r²SCAN+rVV10 run on Ca(XeF₂)₄(AsF₆)₂ (P2₁, #4) finished: field gradient Vzz (Ca) = -0.88 ×10²¹ V/m², field gradient's asymmetry (Ca) = 0.67, quadrupole coupling size (Ca) = 0.864 MHz, highest NQR line (Ca) = 0.176 MHz
DFT-r2SCAN run on BaCuIn₂Ge (I4mm, #107) finished: field gradient Vzz (Ge) = -2.63 ×10²¹ V/m², field gradient's asymmetry (Ge) = 0.00, quadrupole coupling size (Ge) = 12.5 MHz, highest NQR line (Ge) = 2.08 MHz
DFT-r2SCAN run on MnPd4Pt (Cmmm) finished: field gradient Vzz (Mn) = -0.54 ×10²¹ V/m², quadrupole coupling size (Mn) = 4.28 MHz, highest NQR line (Mn) = 1.28 MHz
r²SCAN+rVV10 run on RbSb2Te4 (P-1) finished: field gradient Vzz (Rb) = -1.97 ×10²¹ V/m², field gradient's asymmetry (Rb) = 0.53, quadrupole coupling size (Rb) = 6.37 MHz, highest NQR line (Rb) = 3.33 MHz
DFT-r2SCAN run on Ta₂Be₃Al (P6₃/mmc, #194) finished: field gradient Vzz (Ta) = -2.89 ×10²¹ V/m², field gradient's asymmetry (Ta) = 0.00, quadrupole coupling size (Ta) = 221 MHz, highest NQR line (Ta) = 47.4 MHz, field gradient Vzz (Be) = 0.26 ×10²¹ V/m², field gradient's asymmetry (Be) = 0.26
DFT-r2SCAN run on Ni₃Cu₂Zn₂ (C2/m, #12) finished: field gradient Vzz (Cu) = -1.57 ×10²¹ V/m², field gradient's asymmetry (Cu) = 0.44, quadrupole coupling size (Cu) = 8.34 MHz, highest NQR line (Cu) = 4.30 MHz, field gradient Vzz (Zn) = 1.52 ×10²¹ V/m², field gradient's asymmetry (Zn) = 0.03
DFT-r2SCAN run on CuBe₂GaS₄ (I-42m, #121) finished: field gradient Vzz (S) = 5.73 ×10²¹ V/m², field gradient's asymmetry (S) = 0.74, quadrupole coupling size (S) = 9.62 MHz, highest NQR line (S) = 5.23 MHz
r²SCAN+rVV10 run on Cs₂In₂Bi₂O (C2/m, #12) finished: field gradient Vzz (Cs) = 2.38 ×10²¹ V/m², field gradient's asymmetry (Cs) = 0.85, quadrupole coupling size (Cs) = 0.197 MHz, highest NQR line (Cs) = 0.039 MHz, field gradient Vzz (In) = 3.00 ×10²¹ V/m², field gradient's asymmetry (In) = 0.10
DFT-r2SCAN run on SrNiPdGe2 (I-4m2) finished: field gradient Vzz (Sr) = -2.01 ×10²¹ V/m², field gradient's asymmetry (Sr) = 0.00, quadrupole coupling size (Sr) = 14.8 MHz, highest NQR line (Sr) = 2.47 MHz, field gradient Vzz (Ni) = -0.11 ×10²¹ V/m², field gradient's asymmetry (Ni) = 0.00
r²SCAN+rVV10 run on Ca3Cu2Zn2Bi4 (P-3m1) finished: field gradient Vzz (Cu) = 5.26 ×10²¹ V/m², field gradient's asymmetry (Cu) = 0.00, quadrupole coupling size (Cu) = 28.0 MHz, highest NQR line (Cu) = 14.0 MHz, field gradient Vzz (Zn) = 0.22 ×10²¹ V/m², field gradient's asymmetry (Zn) = 0.00
DFT-r2SCAN run on Y2MgRhO6 (R3) finished: field gradient Vzz (Mg) = 0.43 ×10²¹ V/m², field gradient's asymmetry (Mg) = 0.34, quadrupole coupling size (Mg) = 2.08 MHz, highest NQR line (Mg) = 0.612 MHz, field gradient Vzz (Rh) = -18.3 ×10²¹ V/m², field gradient's asymmetry (Rh) = 0.07
DFT-r2SCAN run on SmMn₂Si₂ (I4/mmm, #139) finished: field gradient Vzz (Mn) = 0.06 ×10²¹ V/m², field gradient's asymmetry (Mn) = 0.00, quadrupole coupling size (Mn) = 0.514 MHz, highest NQR line (Mn) = 0.154 MHz, field gradient Vzz (Si) = 2.41 ×10²¹ V/m², field gradient's asymmetry (Si) = 0.00
DFT-r2SCAN run on Bi₂ScIrO₈ (Cmmm, #65) finished: field gradient Vzz (Bi) = 13.3 ×10²¹ V/m², quadrupole coupling size (Bi) = 136 MHz, highest NQR line (Bi) = 22.7 MHz, field gradient Vzz (Sc) = 5.89 ×10²¹ V/m², field gradient's asymmetry (Sc) = 0.14
DFT-r2SCAN run on MgPd₂In₆ (C2/m, #12) finished: field gradient Vzz (Mg) = 2.33 ×10²¹ V/m², field gradient's asymmetry (Mg) = 0.54, quadrupole coupling size (Mg) = 11.2 MHz, highest NQR line (Mg) = 3.21 MHz, field gradient Vzz (Pd) = -1.97 ×10²¹ V/m², field gradient's asymmetry (Pd) = 0.78
r²SCAN+rVV10 run on CsHfHTe2 (P21/m) finished: field gradient Vzz (Cs) = -5.92 ×10²¹ V/m², field gradient's asymmetry (Cs) = 0.58, quadrupole coupling size (Cs) = 0.491 MHz, highest NQR line (Cs) = 0.102 MHz, field gradient Vzz (Hf) = -20.6 ×10²¹ V/m², field gradient's asymmetry (Hf) = 0.18
DFT-r2SCAN run on La₂Rh₃CuAs₄ (P-4m2, #115) finished: field gradient Vzz (La) = -1.84 ×10²¹ V/m², field gradient's asymmetry (La) = 0.37, quadrupole coupling size (La) = 9.16 MHz, highest NQR line (La) = 1.94 MHz, field gradient Vzz (Cu) = 0.54 ×10²¹ V/m², field gradient's asymmetry (Cu) = 0.00
r²SCAN+rVV10 run on MnFeTe₄ (P2/m, #10) finished: field gradient Vzz (Mn) = -0.43 ×10²¹ V/m², field gradient's asymmetry (Mn) = 0.77, quadrupole coupling size (Mn) = 3.45 MHz, highest NQR line (Mn) = 0.948 MHz, field gradient Vzz (Fe) = 12.6 ×10²¹ V/m², field gradient's asymmetry (Fe) = 0.15
DFT-r2SCAN run on Y₂SnF₈ (C2/m, #12) finished: field gradient Vzz (Y) = 2.89 ×10²¹ V/m², field gradient's asymmetry (Y) = 0.39, field gradient Vzz (Sn) = 7.81 ×10²¹ V/m², field gradient's asymmetry (Sn) = 0.16
DFT-r2SCAN run on Ba4RhIr2O10 (Cmc21) finished: field gradient Vzz (Rh) = 11.2 ×10²¹ V/m², field gradient's asymmetry (Rh) = 0.26
DFT-r2SCAN run on Cu₂ZnTiS₄ (I-42m, #121) finished: field gradient Vzz (S) = 2.38 ×10²¹ V/m², field gradient's asymmetry (S) = 0.72, quadrupole coupling size (S) = 3.99 MHz, highest NQR line (S) = 2.16 MHz
DFT-r2SCAN run on YMnGe (P4/nmm) finished: field gradient Vzz (Y) = 0.82 ×10²¹ V/m², field gradient's asymmetry (Y) = 0.00, field gradient Vzz (Mn) = 0.40 ×10²¹ V/m², field gradient's asymmetry (Mn) = 0.00, quadrupole coupling size (Mn) = 3.18 MHz, highest NQR line (Mn) = 0.953 MHz
DFT-r2SCAN run on TiW5 (Cmmm) finished: field gradient Vzz (Ti) = 0.44 ×10²¹ V/m², field gradient's asymmetry (Ti) = 0.41, quadrupole coupling size (Ti) = 2.64 MHz, highest NQR line (Ti) = 0.555 MHz
r²SCAN+rVV10 run on NH₄BH₄ (Pma2, #28) finished: field gradient Vzz (N) = -0.197 ×10²¹ V/m², field gradient's asymmetry (N) = 0.94, quadrupole coupling size (N) = 0.097 MHz, highest NQR line (N) = 0.096 MHz, field gradient Vzz (B) = 0.112 ×10²¹ V/m², field gradient's asymmetry (B) = 0.95
r²SCAN+rVV10 run on KInSiS₄ (Cmcm, #63) finished: field gradient Vzz (K) = 2.83 ×10²¹ V/m², field gradient's asymmetry (K) = 0.64, quadrupole coupling size (K) = 4.12 MHz, highest NQR line (K) = 2.20 MHz, field gradient Vzz (In) = 6.30 ×10²¹ V/m², field gradient's asymmetry (In) = 0.12